DFT results

We ran r2SCAN+rVV10 on CsInO6Pb2 (Cmcm) and found that its total spin moment is 0.00 μB/formula unit. We ran r²SCAN on BeHgTe4Zn2 (I-42m) and found that its total spin moment is 0.00 μB/formula unit. When NaBi12O20 (I23) is calculated with r²SCAN (remark: the magnetic order is undecided), the total spin moment is 2.66 μB/formula unit. We ran PBEsol on Co7Fe (P4/mmm) and found that its total spin moment is 13.63 μB/formula unit. We ran HISS on Co4FePd (P6/mmm) (remark: another spin order may be lower) and found that its total spin moment is 10.9 μB/formula unit. We ran r²SCAN on GaGd2Ir3 (R-3m) (remark: other calculations of this phase find no net moment) and found that its total spin moment is 14.25 μB/formula unit. We ran r2SCAN+SOC on Cr2La2O3S2 (I4/mmm) (remark: not the ground state) and found that its total spin moment is 8.00 μB/formula unit. When Ba4S3 (R-3m) is calculated with r2SCAN+rVV10, the total spin moment is 0.36 μB/formula unit. We ran r2SCAN+rVV10 on ZnAlPS (R3m) and found that its total spin moment is 0.00 μB/formula unit. We ran r²SCAN on IrNi2Sn4 (R-3m) and found that its total spin moment is 0.00 μB/formula unit. When CaF6Mn (P312) is calculated with rSCAN (remark: another spin order may be lower), the total spin moment is 3.00 μB/formula unit. We ran PBE on BaLaSc2O5 (P4/mmm) and found that its total spin moment is 0.00 μB/formula unit. We ran PBEsol+SOC on Rh2Si2U (I4/mmm) and found that its total spin moment is 0.00 μB/formula unit. When CeRe4Zr (P63mc) is calculated with PBE, the total spin moment is 0.00 μB/formula unit. We ran r2SCAN+rVV10 on ilmenite-type BiNaO3 and found that its total spin moment is 0.00 μB/formula unit. When Al2B2Fe2Pd (Cmmm) is calculated with PBEsol (remark: other calculations of this phase find no net moment), the total spin moment is 1.95 μB/formula unit.